Calculated properties

[DFT (LDA)] ordered Al0.4Ga0.6P0.8Sb0.2 [R3m, #160]: volume of the unit cell (hexagonal axes) = 639.4 Å³, number of atoms in the cell = 30, volume per atom = 21.31 Å³
[DFT (r2SCAN)] Zr4C3N [Pm-3m, #221]: cell volume (8 atoms) = 102.5 Å³
[DFT (r2SCAN)] Ag2HgSnS2TeSe [Cm]: unit-cell volume = 442.9 Å³, number of atoms in the cell = 16
[DFT (r2SCAN)] cubic CaHfF6: cell volume V = 612.3 Å³, number of formula units Z = 4, volume per atom = 19.14 Å³
[DFT-PBE] cristobalite-like BPO4: cell volume V = 132.0 Å³, number of formula units Z = 2
[WC] M'-LuTaO4: unit cell volume = 140.6 Å³, number of formula units Z = 2
[r2SCANh] LiNb(BO3)2 [R-3]: cell volume (hexagonal axes, Z = 3) = 293.1 Å³
[DFT-PBEsol] ZrIrSi [P-62m, #189]: unit cell volume (Z = 3) = 141.6 Å³, volume per atom = 15.74 Å³